DFT results

DFT-r2SCAN run on Ca4RuIn [C2/c], 99Ru nuclear gamma resonance (NGR) spectrum finished: ruthenium isomer shift referenced to metallic ruthenium = 0.07 mm/s, signed quadrupole coupling constant (QCC) of Ru = 0.21 mm/s, principal component of the electric field gradient at the ruthenium site = 2.70 ×10²¹ V/m², EFG asymmetry parameter η at the Ru site = 0.82